Crystal	Symmetry	Functional	Band gap by QSGW with the vertex [eV]	Least direct gap by QSGW with the vertex [eV]
tetragonal Cd$_{4}$BeTe$_{5}$	I$\bar{4}$	QSGW with the vertex	2.37	2.37
Mg2ScNbO6	R3	QSGW with the vertex	7.03	7.08
rhombohedral CaCd(CO$_{3}$)$_{2}$	R$\bar{3}$	QSGW with the vertex	7.83	8.71